Calculated properties

Task: estimate the r²SCAN result for HfScN<sub>2</sub> (P6<sub>3</sub>/mmc, #194).
Answer: ρ 9.13 g cm⁻³, energy relative to competing phases 75 meV per atom, atomization energy per atom 7.05 eV/atom and density of states at the Fermi level 0.33 per eV per atom

Task: estimate the r2SCAN+U result for V<sub>11</sub>AlSr<sub>2</sub>O<sub>22</sub> (Amm2, #38).
Answer: ρ 4.87 g cm⁻³

Q: What does r²SCAN give for RuPdYO<sub>5</sub> (P2<sub>1</sub>/c, #14)?
A: The ρ is 6.55 g cm⁻³, the energy relative to competing phases is 74 meV per atom and the atomization energy per atom is 5.40 eV/atom.

Q: What does r²SCAN give for Zr<sub>6</sub>AlCaN<sub>8</sub> (R3m, #160)?
A: The ρ is 6.19 g cm⁻³, the energy relative to competing phases is 35 meV per atom, the atomization energy per atom is 6.72 eV/atom and the density of states at the Fermi level is 0.24 per eV per atom.

Task: estimate the r²SCAN result for AgK<sub>4</sub>TeS<sub>2</sub> (C2, #5).
Answer: ρ 2.65 g cm⁻³, energy relative to competing phases 34 meV per atom and atomization energy per atom 2.82 eV/atom

Q: What does r²SCAN give for Sc<sub>2</sub>TeSe (R3m, #160)?
A: The ρ is 5.407 g cm⁻³, the nearest-neighbor distance averaged over all atoms is 2.765 Å, the a-axis length is 3.904 Å, the c-axis length is 20.70 Å and the average distance from Se to its 6 nearest neighbors is 2.711 Å.

Q: What does r²SCAN give for CoGe<sub>2</sub> (Fm-3m, #225)?
A: The ρ is 7.72 g cm⁻³, the energy relative to competing phases is 62 meV per atom, the atomization energy per atom is 4.17 eV/atom and the density of states at the Fermi level is 0.42 per eV per atom.
Measurements on CoGe2 (face-centered orthorhombic) find a density of 7.5 g/cm³.

Task: estimate the r²SCAN result for Y4SnSbSeS (P2/m).
Answer: ρ 5.559 g cm⁻³, nearest-neighbor distance averaged over all atoms 2.942 Å, a-axis length 7.265 Å, length of lattice vector b 4.216 Å, c-axis length 7.316 Å and angle between the a and c axes of the conventional cell 109.5 deg

Task: estimate the r2SCAN+rVV10 result for AgS<sub>2</sub> (C2/m, #12).
Answer: ρ 4.49 g cm⁻³, energy relative to competing phases 92 meV per atom, atomization energy per atom 3.11 eV/atom and density of states at the Fermi level 0.42 per eV per atom

Task: estimate the r²SCAN result for GaTaC (P3m1, #156).
Answer: ρ 11.03 g cm⁻³, atomization energy per atom 6.41 eV/atom and density of states at the Fermi level 0.217 per eV per atom

Q: What does r²SCAN give for Fe6GaSi (P4/mmm) (remark: elastically unstable)?
A: The ρ is 7.65 g cm⁻³.

Task: estimate the r²SCAN result for SnAlPd<sub>4</sub>Mn<sub>2</sub> (R-3m, #166).
Answer: ρ 9.16 g cm⁻³, energy relative to competing phases 9 meV per atom, atomization energy per atom 4.34 eV/atom and density of states at the Fermi level 0.33 per eV per atom

Q: What does r²SCAN give for Os<sub>2</sub>Na<sub>3</sub>Sb<sub>5</sub> (P-1, #2)?
A: The ρ is 6.05 g cm⁻³, the energy relative to competing phases is 154 meV per atom, the atomization energy per atom is 3.36 eV/atom and the density of states at the Fermi level is 0.25 per eV per atom.

Task: estimate the r²SCAN result for Sc3ZrN4 (Pm-3m).
Answer: ρ 5.09 g cm⁻³, energy relative to competing phases -5 meV per atom, atomization energy per atom 6.78 eV/atom and density of states at the Fermi level 0.13 per eV per atom

Task: estimate the r²SCAN result for BaPd2Sb2 (P4/nmm).
Answer: ρ 8.03 g cm⁻³, energy relative to competing phases -32 meV per atom, atomization energy per atom 3.93 eV/atom and density of states at the Fermi level 0.51 per eV per atom

Task: estimate the r²SCAN result for Al<sub>3</sub>LaC<sub>3</sub> (Pnma, #62).
Answer: ρ 4.51 g cm⁻³, energy relative to competing phases 40 meV per atom and atomization energy per atom 5.64 eV/atom